| compound | space group | case | theory | remark | result |
|---|---|---|---|---|---|
| ordered Mg0.25Hg0.75Se | P-43m, #215 | Li_Mg | r²SCAN+rVV10 with HSE06 band edges | further charges may be stable | transition level above valence band (+1/-1) 0.07 eV; transition level below conduction band (+1/-1) 0.69 eV |
| Cs2AgAuTiS4 | C222, #21 | 2 GPa | PBEsol+DMFT | - | computed band gap 1.4 eV |
| strontium gallate (SrGa2O4) | Pmmn, #59 | - | r²SCAN | - | formation energy -2.4 eV per atom |
| RuP3O9 | P-1, #2 | T/K = 600 | r²SCAN | - | frequency below which heat is carried (50%) 57 cm-1; frequency below which heat is carried (90%) 287 cm-1 |